Computed values

WIr₅Al₄ [P4/mmm] was studied in SG4, where its density of states within about 0.2 eV of the Fermi level equals 0.245 states/eV per atom.
Sc₂AuIn [P4/mmm] (under 1 GPa pressure) was studied in HISS, where its density of states within about 0.2 eV of the Fermi level equals 0.355 states/eV per atom.
Within DFT (r2SCAN), MgPd6In [P4/mmm] is found to have a density of states within about 0.2 eV of the Fermi level of 0.902 states/eV per atom, a shear modulus (Hill average) of 36.72 GPa, a Young's modulus (Hill average) of 101.9 GPa, an elastic constant C11 of 170.9 GPa, an elastic constant C12 of 140.7 GPa and an elastic constant C13 of 141.5 GPa.
NbMnC [P-62m] (on the lattice of HfMnC) was studied in rSCAN, where its density of states within about 0.2 eV of the Fermi level equals 0.631 states/eV per atom.
Sc₃Zn₂Ga [P3̄m1] (under biaxial strain of -1.6% in the (0001) plane) was studied in v2-sregTM, where its density of states within about 0.2 eV of the Fermi level equals 0.730 states/eV per atom.
The (1 1 0) surface plane of TaMo₈ [I4/mmm] (13.3-Å-thick slab) was studied in DFT-PBEsol, where its density of states within about 0.2 eV of the Fermi level equals 0.764 states/eV per atom.
LiHf₃O₆ [Cm] (keeping the LiTi₃O₆ lattice) was studied in DFT-PBEsol, where its density of states within about 0.2 eV of the Fermi level equals 0.188 states/eV per atom.
Mn₂BiS [R3̄m] was studied in DFT (r2SCAN), where its density of states within about 0.2 eV of the Fermi level equals 0.313 states/eV per atom, its mean Fermi velocity equals 5.998 10⁵ m/s, its spin polarisation near the Fermi level equals -4.71 % and its largest spin moment on one atom equals 4.372 μB.
The (1 1 0) surface plane of PtZnIn [F4̄3m] (8.7-Å-thick slab) was studied in HSE12s+SOC (remark: doubtful: the k-mesh, or the interpolation on it, may be too coarse), where its density of states within about 0.2 eV of the Fermi level equals 0.400 states/eV per atom.
Within BEEF-vdW, Ti₅Ru₄Rh [P4/mmm] is found to have a density of states within about 0.2 eV of the Fermi level of 0.427 states/eV per atom.
V2NP [P63/mmc] was studied in DFT-PBEsol, where its density of states within about 0.2 eV of the Fermi level equals 0.634 states/eV per atom, its shear modulus (Hill average) equals 128.0 GPa, its Young's modulus (Hill average) equals 327.3 GPa, its elastic constant C11 equals 376.8 GPa, its elastic constant C12 equals 142.2 GPa and its elastic constant C13 equals 197.1 GPa.
The (1 0 0) surface plane of CrB-type niobium monoboride (6.6-Å-thick slab) was studied in optB88-vdW, where its density of states within about 0.2 eV of the Fermi level equals 0.706 states/eV per atom.
In2SnGeTe4 [P2/m] was studied in DFT (r2SCAN), where its density of states within about 0.2 eV of the Fermi level equals 0.404 states/eV per atom, its shear modulus (Hill average) equals 17.95 GPa, its Young's modulus (Hill average) equals 47.68 GPa, its Poisson's ratio (Hill average) equals 0.329, its longitudinal speed of sound in a polycrystal equals 3.294 km/s and its transverse speed of sound in a polycrystal equals 1.665 km/s.
Within hybrid DFT (HSE06), TaTi₅Pt₂ [P4̄m2] is found to have a density of states within about 0.2 eV of the Fermi level of 0.648 states/eV per atom, a shear modulus (Hill average) of 80.36 GPa, a Young's modulus (Hill average) of 211.0 GPa, an elastic constant C11 of 317.5 GPa, an elastic constant C12 of 118.7 GPa and an elastic constant C13 of 122.7 GPa.
Within GAM, Ca₂P [I4₁/amd] is found to have a density of states within about 0.2 eV of the Fermi level of 0.953 states/eV per atom.
Within DFT (r2SCAN), GdZn₂Ge₂ [I4/mmm] is found to have a density of states within about 0.2 eV of the Fermi level of 0.304 states/eV per atom, a spin polarisation near the Fermi level of -4.38 % and a largest spin moment on one atom of 6.818 μB.
Within LAK, ordered Sn₂.₅Si₀.₅C₂ [Cm] is found to have a density of states within about 0.2 eV of the Fermi level of 0.304 states/eV per atom.
Ba₂NiCu [R3m] was studied in optPBE-vdW, where its density of states within about 0.2 eV of the Fermi level equals 0.999 states/eV per atom and its mean Fermi velocity equals 2.703 10⁵ m/s.
Within WC, Y₄LuP₅ [I4/m] (under biaxial strain of +3% in the (001) plane, other dimensions fixed) is found to have a density of states within about 0.2 eV of the Fermi level of 0.104 states/eV per atom.
Within DFT (LDA), Ti₂AlO [P6₃/mmc] is found to have a density of states within about 0.2 eV of the Fermi level of 0.664 states/eV per atom.
Within DFT-PBEsol, Pt₃Si [Pm3̄m] is found to have a density of states within about 0.2 eV of the Fermi level of 0.366 states/eV per atom, a mean Fermi velocity of 3.313 10⁵ m/s, a shear modulus (Hill average) of 69.97 GPa, a Young's modulus (Hill average) of 192.7 GPa, an elastic constant C11 of 340.3 GPa and an elastic constant C12 of 222.5 GPa.
Within DFT-PBEsol, MoNi2Ag [P4/mmm] (on the lattice of MoNi2Zn) is found to have a density of states within about 0.2 eV of the Fermi level of 0.622 states/eV per atom and a mean Fermi velocity of 4.735 10⁵ m/s.
Within DFT (LDA), La₂ScSn₂ [Immm] is found to have a density of states within about 0.2 eV of the Fermi level of 0.918 states/eV per atom.
tin monoselenide (SnSe) [P3m1] was studied in r2SCAN+rVV10, where its density of states within about 0.2 eV of the Fermi level equals 0.043 states/eV per atom.